At the PET-OMAD-S (machine-learned potential) level, Au$_{2}$BiIn$_{4}$ (I4mm) (remark: without LO-TO splitting) shows a highest phonon wavenumber at q = 0 (without LO–TO splitting) of 112 cm-1.

According to HSE06, interstitial H in HgPbP14 (Pnma) has a (-/+) level relative to the valence band maximum of 1.45 eV and a (-/+) level's depth below the conduction band minimum of 0.59 eV.

At the HSE06 level, the (100) surface of BaZn3Ga (I4mm) (4.5 Å film) shows a theoretical electronic band gap of 0.00 eV.

According to r²SCAN, N$_{4}$SiSnZn$_{2}$ (I-4) (+1% biaxial strain parallel to (001)) (remark: without LO-TO splitting) has a highest phonon wavenumber at q = 0 (without LO–TO splitting) of 791 cm-1.

According to r²SCAN, CuF$_{6}$GaK (P2$_{1}$/c) has a per-axis rms displacement of K atoms from equilibrium at 298 K of 0.158 Å, a per-axis rms displacement of Cu atoms from equilibrium at 298 K of 0.099 Å, a per-axis rms displacement of Ga atoms from equilibrium at 298 K of 0.087 Å and a per-axis rms displacement of F atoms from equilibrium at 298 K of 0.124 Å.

According to r2SCAN+rVV10, AsAuSr$_{2}$ (Amm2) has a D(E$_{F}$) with spin-orbit interaction of 0.09 per eV per atom.

At the mBEEF level, AlCu$_{2}$Ga$_{4}$InLa$_{2}$ (Pmm2) (-1.5% biaxial strain parallel to (100)) shows a cell volume per atom of 19.3 Å³/atom.

At the r2SCAN with HSE06 band edges level, a $\mathrm{Se_{O}}$ center in anatase titania (remark: further charges may be stable) shows a (0/2+) level relative to the valence band maximum of 2.41 eV and a (0/2+) level's depth below the conduction band minimum of 1.23 eV.

According to r2SCAN with HSE06 band edges, a $\mathrm{N_{O}}$ center in delta-BiBO (at (0.02, 0.87, 0.73), Wyckoff 4a) has a ZPL energy for electron capture by the 0 charge state of 3.36 eV, a reorganization energy for electron capture by the q = 0 defect of 1.30 eV, an average vibrational quantum for electron capture by a centre of charge 0 of 109 meV, a classical energy barrier to non-radiative electron capture by the defect in charge state 0 of 0.82 eV, a peak photon energy emitted if electron capture by the 0 charge state is radiative of 2.07 eV and a spectral width of the emission at T = 300 K (e⁻ capture, initial q = 0) of 0.90 eV.

According to r²SCAN, barium monoferrite (BaFe$_{2}$O$_{4}$) (R-3m) has a bulk modulus B of 62 GPa.

According to HSE06+SOC, GeLi (I4$_{1}$/a) has a Seebeck coefficient S of the undoped material at 300 K of -6 μV K⁻¹, a Seebeck coefficient S of the undoped material at 600 K of -6 μV K⁻¹ and a Seebeck coefficient S of the undoped material at 900 K of -1 μV K⁻¹.

At the strained cells' levels (r2SCAN, without spin-orbit coupling) level, InS$_{2}$Y (R-3m) (temperature: 600, bands: hse06, carriers: holes, doping: 19) shows a DP constant for holes of 3.6 eV.